formula	symmetry	case	method	remark	result
ordered Cd0.5Zn0.5Te0.5Se0.5	No. 24	n-type carriers	HSE06 + SOC	-	Seebeck coefficient at 600 K (doping 1e+18 per cm³) -315 μV/K; Seebeck coefficient at 600 K (doping 1e+19 per cm³) -140 μV/K; Seebeck coefficient at 600 K (doping 1e+20 per cm³) -44 μV/K
K3Si(NO3)F6	No. 194	n-type carriers	HSE06 + SOC	The electrons are so heavy that they may hop rather than move in bands, which the calculation assumes	Seebeck coefficient at 600 K (doping 1e+18 per cm³) -734 μV/K; Seebeck coefficient at 600 K (doping 1e+19 per cm³) -535 μV/K; Seebeck coefficient at 600 K (doping 1e+20 per cm³) -337 μV/K; Seebeck coefficient at 600 K (doping 1e+21 per cm³) -139 μV/K
Sc2GeO5	No. 15	positive charge carriers (holes)	r2SCAN + SOC	-	Seebeck coefficient at 600 K (doping 1e+18 per cm³) 709 μV/K; Seebeck coefficient at 600 K (doping 1e+19 per cm³) 511 μV/K; Seebeck coefficient at 600 K (doping 1e+20 per cm³) 312 μV/K
SrCaLaSbO6	Pc	electrons	r2SCAN + SOC	-	Seebeck coefficient at 600 K (doping 1e+18 per cm³) -532 μV/K; Seebeck coefficient at 600 K (doping 1e+19 per cm³) -336 μV/K; Seebeck coefficient at 600 K (doping 1e+20 per cm³) -158 μV/K; Seebeck coefficient at 600 K (doping 1e+21 per cm³) -63 μV/K